Computed values

With r2SCAN meta-GGA, we obtain for Li3VO4 (P2/c) a hole effective mass mh* harmonically averaged over directions of 1.420 m_e. With DFT (PBEsol), we obtain for Ga6AlInAs7Sb (Cm) (uniaxial [001] strain of -1.5%) (remark: doubtful: the gap is so narrow that the bands may be inverted) a hole effective mass mh* harmonically averaged over directions of 0.081 m_e. Calculations on CuZnHgBSe4 (I-4) (+1% uniaxial deformation along [100], cell otherwise fixed) with DFT (PBEsol) (remark: doubtful: the gap is so narrow that the bands may be inverted) yield a hole effective mass mh* harmonically averaged over directions of 0.181 m_e. Calculations on MgZn2InGaO6 (Pm) (ε_biax = +1.5% in the (001) plane, all other strains zero) with DFT (PBEsol) yield a hole effective mass mh* harmonically averaged over directions of 0.828 m_e, an elastic strain energy of 5.631 meV/atom and an average in-plane stress (tensile positive) of 5.191 GPa. Calculations on B-type Y2O3 (under 20 GPa) with r2SCAN meta-GGA yield a hole effective mass mh* harmonically averaged over directions of 1.997 m_e and a median optical transition energy E_med of 10.21 eV. Calculations on CdMg7S6Se2 (P3m1) with DFT (PBEsol) yield a hole effective mass mh* harmonically averaged over directions of 0.631 m_e, a GH of 17.08 GPa, a Hill-averaged Young's modulus of 46.50 GPa, a C11 of 80.38 GPa and a C12 of 48.08 GPa. Calculations on Cd3MgS2Se2 (R3m) with DFT (PBEsol) yield a hole effective mass mh* harmonically averaged over directions of 0.316 m_e, a GH of 16.37 GPa, a Hill-averaged Young's modulus of 44.68 GPa, a C11 of 82.59 GPa and a C12 of 44.08 GPa. With r2SCAN meta-GGA, we obtain for Rb3GaH6 (Fm-3m) (remark: doubtful) a hole effective mass mh* harmonically averaged over directions of 1.738 m_e. Calculations on Rb2GeClBr5 (I4mm) ((001)-plane biaxial strain: +2.4%) with r2SCAN meta-GGA (remark: doubtful) yield a hole effective mass mh* harmonically averaged over directions of 1.240 m_e. With r²SCAN+rVV10, we obtain for C4Br2F6Te (C2/c) a hole effective mass mh* harmonically averaged over directions of 2.248 m_e. With r2SCAN meta-GGA, we obtain for Ba6MoWO12 (R-3) (remark: doubtful) a hole effective mass mh* harmonically averaged over directions of 4.037 m_e. With rSCAN, we obtain for Ba2PBr (R-3m) (remark: doubtful) a hole effective mass mh* harmonically averaged over directions of 1.632 m_e. Calculations on CaTlSbCl6 (P312) with MVS yield a hole effective mass mh* harmonically averaged over directions of 1.280 m_e. With DFT (PBEsol), we obtain for Mg4SnS4Te (R3m) a hole effective mass mh* harmonically averaged over directions of 0.387 m_e, a GH of 39.04 GPa, a Hill-averaged Young's modulus of 98.06 GPa, a C11 of 112.5 GPa and a C12 of 40.87 GPa. With DFT (PBEsol), we obtain for SrAl2S4 (I422) (remark: doubtful: two programs disagree under PBEsol) a hole effective mass mh* harmonically averaged over directions of 1.333 m_e. With SCAN+rVV10, we obtain for InB4PSb4 (I-4) a hole effective mass mh* harmonically averaged over directions of 0.229 m_e. Calculations on AgCN (R3m) ((11-20)-plane biaxial strain: +0.5%) with GLLB-SC yield a hole effective mass mh* harmonically averaged over directions of 1.785 m_e. Calculations on HfTi2GeC4 (P3m1) with DFT (PBEsol) (remark: doubtful) yield a hole effective mass mh* harmonically averaged over directions of 0.975 m_e. Calculations on MgCd2ZnTe2S2 (Cmm2) with r2SCAN meta-GGA (remark: doubtful) yield a hole effective mass mh* harmonically averaged over directions of 0.331 m_e. With r²SCAN-L, we obtain for LiSn2Cl5 (P1) ((001)-plane biaxial strain: +3%) a hole effective mass mh* harmonically averaged over directions of 1.182 m_e. With AM05, we obtain for Sc2GeO5 (C2/c) (uniaxial [010] strain of +2%) (remark: doubtful) a hole effective mass mh* harmonically averaged over directions of 2.678 m_e. With DFT (PBEsol), we obtain for Ba2Cu2Cd2Te5 (C2/m) a hole effective mass mh* harmonically averaged over directions of 0.240 m_e, a GH of 16.43 GPa, a Hill-averaged Young's modulus of 42.18 GPa, a ν (Hill average) of 0.284 and a longitudinal sound velocity vl (polycrystalline) of 2.935 km/s. With DFT-LDA, we obtain for SnHg3S4 (P-43m) (+2% biaxial strain in the (001) plane, other dimensions held) (remark: doubtful) a hole effective mass mh* harmonically averaged over directions of 0.999 m_e. With DFT (PBEsol), we obtain for Zn4As5P3 (P1) a hole effective mass mh* harmonically averaged over directions of 0.612 m_e, a median optical transition energy E_med of 3.780 eV and a mixing enthalpy with respect to Pna21 ZnP2 and Pna21 ZnAs2 of 18.56 meV/atom.